DFT results

Within DFT-r2SCAN, Na2CaCeF8 (I-4m2) is found to have a formation energy of -3.8 eV/atom.

MgZnGeS4 (I-4) was studied in PET-OMat-S+D3(BJ) (machine-learned potential), where its formation energy equals -0.9 eV/atom.